Simulation summary

We ran MACE-MPA-0 (machine-learned potential) on Fe4Al3Ge in Im-3m and found that its shear modulus (Hill average) is 98.54 GPa, its Young's modulus (Hill average) is 246.5 GPa, its highest zone-centre vibration of the computed cell is 371.8 cm⁻¹, its energy of mixing from FeAl and FeGe in the Pm-3m structure is -32.64 meV/atom, its Poisson's ratio (Hill average) is 0.251 and its longitudinal speed of sound in a polycrystal is 6.627 km/s. When SrCdS2O8 in R-3 is calculated with SevenNet-0 (machine-learned potential), the shear modulus (Hill average) is 23.35 GPa, the Young's modulus (Hill average) is 61.32 GPa, the elastic constant C11 is 93.51 GPa, the elastic constant C12 is 48.37 GPa, the elastic constant C13 is 38.26 GPa and the elastic constant C33 is 66.33 GPa. We ran PET-OMAD-S (machine-learned potential) on NbV2C in Cmcm and found that its shear modulus (Hill average) is 131.2 GPa, its Young's modulus (Hill average) is 331.8 GPa, its Poisson's ratio (Hill average) is 0.264, its longitudinal speed of sound in a polycrystal is 7.437 km/s, its transverse speed of sound in a polycrystal is 4.209 km/s and its elastic Debye temperature is 615.8 K. When trigonal Fr2KI3 in P-3m1 (P3m1 site ordering, fraction of unlike pairs = 33%) is calculated with PET-MAD-S 1.6+D3(BJ) (machine-learned potential), the shear modulus (Hill average) is 5.54 GPa, the Young's modulus (Hill average) is 14.06 GPa, the elastic constant C11 is 14.69 GPa, the elastic constant C12 is 5.36 GPa, the elastic constant C13 is 8.51 GPa and the elastic constant C33 is 20.58 GPa. When Cd3Zn2S3Te2 in I-4m2 is calculated with Stillinger-Weber (force field), the shear modulus (Hill average) is 31.30 GPa, the Young's modulus (Hill average) is 80.82 GPa, the elastic constant C11 is 109.3 GPa, the elastic constant C12 is 37.64 GPa, the elastic constant C13 is 48.16 GPa and the elastic constant C33 is 94.39 GPa. When cubic Ti6Ga2O in Fm-3m is calculated with r2SCAN, the shear modulus (Hill average) is 59.76 GPa, the Young's modulus (Hill average) is 157.8 GPa, the elastic constant C11 is 183.1 GPa, the elastic constant C12 is 127.8 GPa, the elastic constant C44 is 99.52 GPa and the Poisson's ratio (Hill average) is 0.320. We ran MACE-MPA-0 (machine-learned potential) on monoclinic Zr4PdPtNi2Si4 in Pm and found that its shear modulus (Hill average) is 60.32 GPa, its Young's modulus (Hill average) is 160.5 GPa, its Poisson's ratio (Hill average) is 0.330, its longitudinal speed of sound in a polycrystal is 5.827 km/s, its transverse speed of sound in a polycrystal is 2.934 km/s and its elastic Debye temperature is 375.9 K. When orthorhombic CsAuMnTe2 in Cmme is calculated with PBEsol (remark: not the ground state), the shear modulus (Hill average) is 7.02 GPa, the Young's modulus (Hill average) is 18.66 GPa, the largest spin moment on one atom is 4.322 μB, the Poisson's ratio (Hill average) is 0.330, the longitudinal speed of sound in a polycrystal is 2.072 km/s and the transverse speed of sound in a polycrystal is 1.045 km/s. We ran PET-OMat-S (machine-learned potential) on Mg5HgO6 in P2/m and found that its shear modulus (Hill average) is 71.34 GPa, its Young's modulus (Hill average) is 183.1 GPa, its Poisson's ratio (Hill average) is 0.283, its longitudinal speed of sound in a polycrystal is 6.580 km/s, its transverse speed of sound in a polycrystal is 3.620 km/s and its elastic Debye temperature is 546.4 K. When trigonal LaH2I in P-3m1 is calculated with rVV10, the shear modulus (Hill average) is 19.83 GPa, the Young's modulus (Hill average) is 50.01 GPa, the elastic constant C11 is 96.06 GPa, the elastic constant C12 is 27.07 GPa and the elastic constant C13 is 10.51 GPa. We ran PET-OMAD-S (machine-learned potential) on BaCaHg2Bi4 in Imma and found that its shear modulus (Hill average) is 13.60 GPa, its Young's modulus (Hill average) is 36.58 GPa, its Poisson's ratio (Hill average) is 0.345, its longitudinal speed of sound in a polycrystal is 2.405 km/s, its transverse speed of sound in a polycrystal is 1.170 km/s and its elastic Debye temperature is 126.6 K. When triclinic Mn2WCo3Pt3Ni3 in P-1 is calculated with MACE-MPA-0 (machine-learned potential), the shear modulus (Hill average) is 109.4 GPa, the Young's modulus (Hill average) is 280.1 GPa, the highest zone-centre vibration of the computed cell is 258.1 cm⁻¹, the energy of mixing from MnCoPtNi and WCoPtNi in the Pmmm structure is -28.71 meV/atom, the Poisson's ratio (Hill average) is 0.280 and the longitudinal speed of sound in a polycrystal is 5.225 km/s. We ran PET-OMat-S (machine-learned potential) on tetragonal Fe4Ir in I4/m and found that its shear modulus (Hill average) is 87.64 GPa, its Young's modulus (Hill average) is 218.1 GPa, its elastic constant C11 is 256.4 GPa, its elastic constant C12 is 70.29 GPa, its elastic constant C13 is 101.4 GPa and its elastic constant C33 is 221.5 GPa. When Cd2Zn2S3Te in R3m is calculated with LDA, the shear modulus (Hill average) is 19.15 GPa, the Young's modulus (Hill average) is 52.23 GPa, the elastic constant C11 is 92.65 GPa, the elastic constant C12 is 47.27 GPa, the elastic constant C13 is 43.78 GPa and the elastic constant C33 is 122.0 GPa. We ran PBEsol on cubic CsPbBr3 and found that its shear modulus (Hill average) is 8.71 GPa, its Young's modulus (Hill average) is 23.00 GPa, its energy relative to the Pnma structure is 21.06 meV/atom, its Poisson's ratio (Hill average) is 0.321 and its longitudinal speed of sound in a polycrystal is 2.631 km/s. In experiments on CsPbBr3 (Pnma), the Young's modulus is 15.8 GPa. We ran PET-MAD-S 1.6 (machine-learned potential) on hexagonal Hf2ZnC in P6_3/mmc and found that its shear modulus (Hill average) is 77.63 GPa, its Young's modulus (Hill average) is 192.0 GPa, its elastic constant C11 is 273.3 GPa, its elastic constant C12 is 64.59 GPa, its elastic constant C13 is 59.60 GPa and its elastic constant C33 is 193.4 GPa. When Pb2ZnS3 in C2/m is calculated with PBEsol, the shear modulus (Hill average) is 20.00 GPa, the Young's modulus (Hill average) is 52.75 GPa, the Poisson's ratio (Hill average) is 0.319, the longitudinal speed of sound in a polycrystal is 3.268 km/s and the transverse speed of sound in a polycrystal is 1.686 km/s. When RhNiAl2 in Cm is calculated with MACE-MPA-0 (machine-learned potential), the shear modulus (Hill average) is 75.29 GPa, the Young's modulus (Hill average) is 195.6 GPa, the Poisson's ratio (Hill average) is 0.299, the longitudinal speed of sound in a polycrystal is 6.208 km/s, the transverse speed of sound in a polycrystal is 3.326 km/s and the elastic Debye temperature is 468.6 K. When monoclinic ZrSn2S5Se in Cm is calculated with PET-OMat-S+D3(BJ) (machine-learned potential), the shear modulus (Hill average) is 18.62 GPa, the Young's modulus (Hill average) is 46.88 GPa and the Poisson's ratio (Hill average) is 0.259. We ran PET-OMAD-S (machine-learned potential) on tetragonal K2MgSnTe4 in I-42m and found that its shear modulus (Hill average) is 12.72 GPa, its Young's modulus (Hill average) is 31.72 GPa, its elastic constant C11 is 37.50 GPa, its elastic constant C12 is 15.22 GPa, its elastic constant C13 is 8.03 GPa and its elastic constant C33 is 50.92 GPa. We ran MACE-MPA-0 (machine-learned potential) on orthorhombic CrOs3 in Pmmn and found that its shear modulus (Hill average) is 210.9 GPa, its Young's modulus (Hill average) is 529.4 GPa, its Poisson's ratio (Hill average) is 0.255, its longitudinal speed of sound in a polycrystal is 5.835 km/s, its transverse speed of sound in a polycrystal is 3.346 km/s and its elastic Debye temperature is 462.2 K. We ran PET-OMAD-S (machine-learned potential) on triclinic Y2W2Se9 in P-1 and found that its shear modulus (Hill average) is 20.48 GPa, its Young's modulus (Hill average) is 52.10 GPa, its Poisson's ratio (Hill average) is 0.272, its longitudinal speed of sound in a polycrystal is 3.151 km/s, its transverse speed of sound in a polycrystal is 1.764 km/s and its elastic Debye temperature is 201.6 K. When rhombohedral Fe2Co2Ge in R-3m is calculated with MACE-MPA-0 (machine-learned potential), the shear modulus (Hill average) is 78.15 GPa, the Young's modulus (Hill average) is 208.2 GPa, the elastic constant C11 is 359.4 GPa, the elastic constant C12 is 159.1 GPa, the elastic constant C13 is 107.8 GPa and the elastic constant C33 is 390.7 GPa. We ran r2SCAN on tetragonal YInOSe2 in P4/nmm and found that its shear modulus (Hill average) is 35.10 GPa, its Young's modulus (Hill average) is 91.47 GPa, its elastic constant C11 is 138.5 GPa, its elastic constant C12 is 49.34 GPa and its elastic constant C13 is 49.79 GPa. When HfMoV4 in F-43m is calculated with PET-OMat-S (machine-learned potential), the shear modulus (Hill average) is 35.62 GPa, the Young's modulus (Hill average) is 99.57 GPa, the elastic constant C11 is 209.1 GPa, the elastic constant C12 is 139.0 GPa, the elastic constant C44 is 35.98 GPa and the Poisson's ratio (Hill average) is 0.398. We ran r2SCAN on MgTe in R3m and found that its shear modulus (Hill average) is 13.56 GPa, its Young's modulus (Hill average) is 36.34 GPa, its elastic constant C11 is 57.66 GPa, its elastic constant C12 is 30.60 GPa and its elastic constant C13 is 25.27 GPa. We ran SevenNet-l3i5+D3(BJ) (machine-learned potential) on rhombohedral K3RbBeAs2 in R3m and found that its shear modulus (Hill average) is 8.25 GPa, its Young's modulus (Hill average) is 21.27 GPa, its elastic constant C11 is 31.23 GPa, its elastic constant C12 is 12.69 GPa, its elastic constant C13 is 7.01 GPa and its elastic constant C33 is 35.80 GPa. We ran MACE-MPA-0 (machine-learned potential) on rhombohedral ordered GaP0.8As0.2 in R-3m and found that its shear modulus (Hill average) is 45.79 GPa, its Young's modulus (Hill average) is 116.6 GPa, its elastic constant C11 is 146.0 GPa, its elastic constant C12 is 54.53 GPa, its elastic constant C13 is 60.30 GPa and its elastic constant C33 is 128.7 GPa. We ran PET-OMat-S (machine-learned potential) on Au3Al2 in Pnma and found that its shear modulus (Hill average) is 27.38 GPa, its Young's modulus (Hill average) is 75.07 GPa, its Poisson's ratio (Hill average) is 0.371, its longitudinal speed of sound in a polycrystal is 3.364 km/s, its transverse speed of sound in a polycrystal is 1.524 km/s and its elastic Debye temperature is 194.6 K. When orthorhombic Hg6S5Se in Pmm2 is calculated with PET-MAD-S 1.6 (machine-learned potential), the shear modulus (Hill average) is 12.22 GPa, the Young's modulus (Hill average) is 34.01 GPa, the Poisson's ratio (Hill average) is 0.392, the longitudinal speed of sound in a polycrystal is 3.030 km/s, the transverse speed of sound in a polycrystal is 1.279 km/s and the elastic Debye temperature is 144.0 K. We ran MACE-MPA-0 (machine-learned potential) on orthorhombic Cu2ZnPbS4 in Ama2 and found that its shear modulus (Hill average) is 17.91 GPa, its Young's modulus (Hill average) is 48.75 GPa, its Poisson's ratio (Hill average) is 0.361, its longitudinal speed of sound in a polycrystal is 3.986 km/s, its transverse speed of sound in a polycrystal is 1.861 km/s and its elastic Debye temperature is 225.4 K. When HfIrSn in F-43m is calculated with PET-OMat-S (machine-learned potential), the shear modulus (Hill average) is 19.18 GPa, the Young's modulus (Hill average) is 54.98 GPa, the elastic constant C11 is 183.5 GPa, the elastic constant C12 is 113.5 GPa, the elastic constant C44 is 12.53 GPa and the Poisson's ratio (Hill average) is 0.433.